{"compound": "Cl10 Er6 Pd1", "space_group": "P-1, No. 2", "method": "r2SCAN+rVV10", "remark": "4f moments left out", "total magnetic moment [μB/formula unit]": 0.00}
{"compound": "GeW2O6", "space_group": "P21/m", "method": "r²SCAN", "net moment per formula unit [μB]": 0.00}
{"compound": "K5VO5", "space_group": "C2/c", "method": "PBE+U", "net moment [μB/formula unit]": 0.00}
{"compound": "YbPdPb", "space_group": "P-62m", "method": "r²SCAN", "net moment [μB/formula unit]": 0.00}
{"compound": "Mn1 O8 Zn6", "space_group": "Fm-3m, No. 225", "method": "vdW-DF2", "remark": "another spin order may be lower", "total spin moment per formula unit [μB]": 3.0}
{"compound": "HfCoNiSi2", "space_group": "I-4m2", "method": "PBE", "remark": "other calculations of this phase find no net moment", "magnetic moment [μB/formula unit]": 0.66}
{"compound": "Al2 Ga1 Sc5", "space_group": "I4/mcm, No. 140", "method": "r²SCAN", "total magnetic moment per formula unit [μB]": 0.00}
{"compound": "Au2 Fe1 Zn1", "space_group": "Fm-3m, No. 225", "method": "MS2", "remark": "another spin order may be lower", "total spin moment per formula unit [μB]": 3.03}
{"compound": "SeO", "space_group": "P3121", "method": "r2SCAN+rVV10", "total spin moment per formula unit [μB]": 0.00}
{"compound": "Co1 Fe4 Pd3", "space_group": "P4/mmm, No. 123", "method": "vdW-DF-cx", "remark": "another spin order may be lower", "total spin moment per formula unit [μB]": 14.24}
{"compound": "Al1 Os2 Ta5", "space_group": "I4/mmm, No. 139", "method": "PBE", "net moment per formula unit [μB]": 0.00}
{"compound": "Ag3Mg2TaO6", "space_group": "C2/m", "method": "r²SCAN", "magnetic moment per formula unit [μB]": 0.00}
{"compound": "Al3 Bi1 O6", "space_group": "Pcca, No. 54", "method": "r2SCAN+rVV10", "total magnetic moment [μB per formula unit]": 0.00}
{"compound": "Mn1 O6 Pb1 Pu1", "space_group": "P-31c, No. 163", "method": "r²SCAN", "total spin moment per formula unit [μB]": 5.00}
{"compound": "B1 H3 Na1", "space_group": "C2/m, No. 12", "method": "r²SCAN", "net moment [μB/formula unit]": 0.00}
{"compound": "Cu4 Ti3", "space_group": "I4/mmm, No. 139", "method": "AM05", "net moment [μB/formula unit]": 0.30}